PBEsol predicts that the La-Ag-Al compound LaAg$_{3}$Al$_{2}$ (P6/mmm, hexagonal) has a cell volume V (6 atoms) of 118.2 Å³. HSE06 gives Ga$_{2}$Se$_{3}$ (gallium selenide) (I4$_{1}$md, tetragonal) a volume of the conventional unit cell of 570.7 Å³ and a number of atoms in the cell of 20.